Crystal; Symmetry; Theory; Remark; Total magnetic moment [μB per formula unit]
CrAu₂FeS₄; P3̄m1, #164; r2SCAN; -; 0.00
CoRhZr₂; R3̄m, #166; r2SCAN; -; 0.00
TaZrN₂; P6₃/mmc, #194; PBE; -; 0.00
Pd₂Ni₂V₃As₄; Pm, #6; r2SCAN; -; 1.55
Sc₅GeS₅; C2/m, #12; r2SCAN; -; 0.00
Ni₂PtMn₃Sb₃; P3m1, #156; LDA; -; 12.00
dolerophanite (copper(II) oxysulfate); -; HSE06+D3; in its own antiferromagnetic order; 0.00
SnAlGaCdP₄; I4̄, #82; r2SCAN; -; 0.00
Lu₂Se₂S; Immm, #71; HSE06+D3; -; 0.00
BeNi₃Si₂; Pnma, #62; r2SCAN; -; 0.00
Co₆SiGe₂; P6̄2m, #189; HSE06; another spin order may be lower; 9.90
V₂ZrHfS₈; C2/m, #12; LDA; another spin order may be lower; 1.44